First-principles data

## BeCd2ZnTe4 in R3m
DFT-PBEsol results
conventional cell volume (hexagonal axes, Z = 3): 706.5 Å³